Experimental results

By experiment, one obtains for Hf8Nb33Ta34Ti11Zr14 (Im-3m) a Sommerfeld coefficient of 9.9 ×10⁻⁴ k_B/K per atom.
By experiment, one obtains for (Mo0.4Ru0.6)80P20 (amorphous, metallic glass) a Sommerfeld coefficient of 4.3 ×10⁻⁴ k_B/K per atom.